Simulation summary

| Compound | Symmetry | Method | Result |
|---|---|---|---|
| K3NaS8U3 | R-3m | r²SCAN+rVV10 | net magnetic moment μ 0.40 Bohr magnetons per atom |
| Cd3Cu9S13Sb3Sn | P1 | HSE | computed energy gap 1.96 eV |